PtPd (space group I41/amd)
functional: EAM (force field)
unit-cell volume: 117.8 Å³
number of formula units Z: 4

CuGaAsCl (space group Cc)
functional: DFT (PBE)
cell volume: 388.6 Å³
number of formula units Z: 4